We ran DFT-HSE06 on monoclinic CsRb2KBr4 (cesium rubidium potassium bromide) (P2/m, no. 10) and found that its theoretical smallest direct gap is 5.47 eV, its theoretical E_gap with SO coupling is 5.30 eV and its theoretical direct gap Eg,dir with spin-orbit coupling included is 5.30 eV. When LiGeTaO5 (P21/c) is calculated with DFT-HSE06, the theoretical smallest direct gap is 5.56 eV. We ran DFT-HSE06 on rhombohedral HgCdTi2O6 (mercury cadmium titanium oxide) (R3, no. 146) and found that its theoretical smallest direct gap is 3.67 eV, its density ρ is 6.97 g cm⁻³ and its energy relative to the most stable decomposition products is 34 meV/atom. When CuAlW2O8 (C2/c) (no spin) is calculated with DFT-r2SCAN, the theoretical smallest direct gap is 1.14 eV.